Simulation summary

compound	symmetry	theory	cell volume V [Å³]	number of formula units Z
A15 vanadium-gallium	-	CHGNet 0.3.0 (machine-learned potential)	109.3	2
cubic Ag4Cl3Br	Pm-3m	PET-MAD-S 1.6 (machine-learned potential)	177.4	1